DFT (PBEsol) predicts that BeCu2SiTe4 [I-42m] has a mean atomic volume of 24.5 Å3/atom. r2SCAN+rVV10 and r2SCAN predicts that CdZn2Te3 [Cc] has a stiffness matrix element C46 of -7.1 GPa.